[r2SCAN with HSE06 band edges] Tm4O4(BO3)Cl (P21/c), interstitial O (remark: 4f levels left out): (0/1+) defect level above the top of the valence band = 0.40 eV, (0/1+) defect level below the bottom of the conduction band = 6.13 eV, (1-/0) defect level above the top of the valence band = 2.40 eV, (1-/0) defect level below the bottom of the conduction band = 4.13 eV, (2-/1-) defect level above the top of the valence band = 2.70 eV, (2-/1-) defect level below the bottom of the conduction band = 3.83 eV
[r2SCAN+U] U5O12Cl (Pmma): nearest-neighbour bond length d(U–O) = 2.07 Å, nearest-neighbour bond length d(U–Cl) = 2.77 Å
[DFT (r2SCAN)] Hf4NbC5 (R-3m) (remark: metallic, and in good metals electrons carry most of the heat): bulk-to-shear modulus ratio = 1.27, longitudinal sound velocity = 6.71 km s⁻¹, shear sound velocity = 4.16 km s⁻¹, average sound velocity = 4.58 km s⁻¹, Debye characteristic temperature = 593 K, κ_min = 1.6 W/(m K)
[DFT (r2SCAN)] Zr2Ir3Al9 (Cmcm): Zr 4d partial density of states at the Fermi level per eV per Zr atom = 0.41, Ir 5d partial density of states at the Fermi level per eV per Ir atom = 0.066, Al 3p partial density of states at the Fermi level per eV per Al atom = 0.036
[r2SCAN with HSE06 band edges] ferroelectric LiNbO3 (#161), Co_Nb defect (remark: further charges may be stable): unpaired electron number in the q = +3 state = 1, unpaired electron number in the q = +1 state = 3, unpaired electron number in the q = 0 state = 2, unpaired electron number in the q = -2 state = 0.00, unpaired electron number in the q = -3 state = 3
[DFT (r2SCAN)] YAgO (#129): colour parameter L* = 79, a* (CIELAB colour) = -1, CIELAB b* = 12, CIELAB chroma C* = 12
[r2SCAN+rVV10] AgGaTeS (Cc), at 300 K: κL,a = 0.88 W/(m K), LTC along the b-axis = 0.80 W/(m K), c-axis lattice thermal conductivity = 1.1 W/(m K)
[DFT (r2SCAN)] V15FeC8 (#8): heat of formation = -0.5 eV/atom
[DFT (PBEsol)] WIrGe (#216): minimum optical phonon frequency ω_min at the Γ point (imaginary modes negative) = 179.5 cm-1, electron-phonon coupling constant λ = 0.677, electronic MFP λe (T = 300 K) = 3.165 nm
[DFT (r2SCAN)] RbNaAl2(CN2)4 (P21212): κL along the highest-κ direction at 300 K (r2SCAN, BTE) = 2.31 W/(m K)
[r2SCAN+U] LaFeO3 (Imma): average electron effective mass = 11.00 m0
[r2SCAN+rVV10] C12H28BrN (#82): ⟨V_Bader⟩(C) = 8.7 Å3, ⟨V_Bader⟩(H) = 6.5 Å3, ⟨V_Bader⟩(N) = 7.2 Å3, ⟨V_Bader⟩(Br) = 42.2 Å3
[r2SCAN+rVV10 with HSE06 band edges] CsK2Sb (Fm-3m), Sm on K's site, in the growth that favours it most (remark: further charges may be stable): defect formation energy with EF halfway between the VBM and CBM = 0.77 eV
[DFT (r2SCAN)] TiSi2O6 (C2): calculated Eg = 4.8 eV
[DFT (r2SCAN)] Zr6IrPd (I4/mmm): unscreened Drude plasma energy = 3.65 eV, smallest principal value of unscreened ħω_p = 3.45 eV, position of the lowest plasmon resonance = 15.83 eV, −ε1/ε2 at 633 nm = 0.39, αs (opaque sample) = 36 %, visible light transmittance of a 10 nm film = 22 %
[HSE12] MgTiAg4 (#65), uniaxial strain ∥ [100]: -0.75%: density of electronic states g(E) within roughly 0.2 eV on either side of the Fermi level = 0.274 states/eV per atom, total energy per atom referenced to zero strain = 0.538 meV/atom, tension-positive uniaxial stress = -1.280 GPa